Computed values

- MgHg$_2$Zn$_3$Te$_6$ [P3m1, trigonal]: r2SCAN unit cell volume 380.3 Å³, number of atoms in the cell 12
- orthorhombic chromium(III) vanadate: r2SCAN+U unit cell volume (Z = 4) 276.5 Å³
- TiNbGe$_4$ [F222, orthorhombic]: PET-OMAD-S (machine-learned potential) unit cell volume 376.6 Å³, number of formula units Z 4
- W$_2$PdNi [Pmmm, orthorhombic]: SevenNet-l3i5 (machine-learned potential) unit cell volume (4 atoms) 58.47 Å³, volume per atom 14.62 Å³
- Bi$_3$O$_4$Cl [P4/mmm, tetragonal]: LDA unit cell volume (8 atoms) 132.6 Å³, volume per atom 16.58 Å³
- SrBiS2F [P4/nmm]: PBE+D3 unit cell volume (10 atoms) 228.8 Å³
- MnFe2(PO4)3 [C2/c]: r2SCAN+U unit cell volume (72 atoms) 858.2 Å³
- Sr$_2$BeAs$_2$ [Cmc2$_1$, orthorhombic]: HSEsol unit cell volume (Z = 4) 517.2 Å³
- Pb$_2$OSe [P4/nmm, tetragonal]: r2SCAN unit cell volume (8 atoms) 215.6 Å³
- CrGa$_4$ [Im$\bar{3}$m, cubic]: PET-OMat-S (machine-learned potential) unit cell volume (10 atoms) 182.4 Å³
- SnGeSSe [P2$_1$/m, monoclinic]: r2SCAN+rVV10 unit cell volume (8 atoms) 194.2 Å³, volume per atom 24.28 Å³
- CuPt-ordered GaAlAs2 [R3m]: PBEsol unit cell volume (hexagonal axes) 279.3 Å³, number of formula units Z 3
- Ti2ZrSnO8 [I-4]: SevenNet-l3i5 (machine-learned potential) unit cell volume (Z = 2) 265.2 Å³
- Mg$_2$TeSe [Pmc2$_1$, orthorhombic]: PET-OMat-S (machine-learned potential) unit cell volume 244.2 Å³, number of formula units Z 2
- NiSnGe [F$\bar{4}$3m, cubic]: LAK unit cell volume (Z = 4) 222.8 Å³
- Ta$_2$Co$_{12}$AlGa [I4/mmm, tetragonal]: PET-OMat-S (machine-learned potential) unit cell volume 375.2 Å³, number of formula units Z 2
- Cs$_3$IBr$_2$ [P$\bar{6}$m2, hexagonal]: PET-MAD-S 1.6 (machine-learned potential) unit cell volume 309.3 Å³, number of formula units Z 1
- YAgTi$_2$O$_6$ [I$\bar{4}$2m, tetragonal]: LDA unit cell volume 214.6 Å³, number of atoms in the cell 20
- Mn$_2$CSb [P6$_3$/mmc, hexagonal]: HSE06 (remark: doubtful) unit cell volume (8 atoms) 127.4 Å³
- YSn [Cmcm, orthorhombic]: r2SCAN unit cell volume (Z = 4) 220.3 Å³, volume per atom 27.54 Å³
- BaIn$_2$O$_4$ [P2$_1$/c, monoclinic]: rev-vdW-DF2 unit cell volume 838.3 Å³, number of atoms in the cell 56
- Ru$_2$In$_3$Pb [Fmmm, orthorhombic]: PBEsol unit cell volume 510.5 Å³, number of atoms in the cell 24, volume per atom 21.27 Å³
- Rb$_6$OTe$_2$ [Fm$\bar{3}$m, cubic]: PBEsol unit cell volume (Z = 4) 1315 Å³, volume per atom 36.52 Å³
- MgHfN2 [P3m1]: HSE06 unit cell volume (4 atoms) 49.64 Å³